When Al2PN [I-42d] is calculated with DD-r2SCANH, the DD-r2SCANH minimum direct gap minus fundamental gap is 0.22 eV.
We ran DD-r2SCANH with spin-orbit coupling on In2Se5 [No. 12] and found that its DD-r2SCANH minimum direct gap minus fundamental gap is 0.21 eV.
We ran DD-r2SCANH on Nd3MgAlS7 [No. 173] (remark: 4f levels left out) and found that its DD-r2SCANH minimum direct gap minus fundamental gap is 0.22 eV.
We ran DD-r2SCANH with spin-orbit coupling on SrScAlTiO6 [P21] and found that its DD-r2SCANH minimum direct gap minus fundamental gap is 0.00 eV.